Computed values

Formula & Space group & Theory & Remark & Net magnetic moment [μB per formula unit] \\
\hline
strontium disulfide & #140 & r²SCAN & - & 0.00 \\
NaMg₄V₃O₁₂ & #122 & r2SCAN+U & - & 0.00 \\
RuP & F-43m & r²SCAN & - & 0.00 \\
Ca₂AsH & #166 & r²SCAN & - & 0.00 \\
LiScW2O8 & C2/c & r²SCAN & - & 0.00 \\
NaLi₂MoO₄ & #121 & r2SCAN-L & another spin order may be lower & 1.00 \\
ZnAl₃GeN₅ & #1 & r²SCAN & - & 0.00 \\
beryllium carbonate & #28 & r²SCAN & - & 0.00 \\
Na₃V₂MnO₆ & #2 & PBE+U & - & 0.00 \\
rhombohedral lanthanum aluminum oxide & - & HSE06 & - & 0.00 \\
Cu₂TiO₄ & #15 & r²SCAN & - & 0.00 \\
FeTa₂MoO₈ & #44 & r2SCAN+U & - & 0.00 \\
Cs2BaI4 & C2 & r²SCAN & - & 0.00 \\
V₅Mo₄Cr & #123 & r²SCAN & - & 0.33 \\
RaLu₂O₄ & #227 & HSE06 & - & 0.00 \\
AgMoO₂(PO₄) & #14 & r²SCAN & - & 0.00 \\
La₃NF₆ & #44 & r²SCAN & - & 0.00 \\
EuPO4 & P21/c & rev-vdW-DF2 & - & 6.0 \\
LiAlW₄Si₇N₁₆ & #160 & r²SCAN & - & 0.00 \\
Ba2LuUO6 & Fm-3m & GGA-PBE & - & 1.0 \\
CsNiInF₆ & #74 & r²SCAN & - & 0.00 \\
CuMnSb & I-4m2 & BLYP & - & 0.00 \\
CeCo₃B₂ & #191 & HSE06+D3 & - & 0.22 \\
RuOF & #156 & LDA & - & 0.48 \\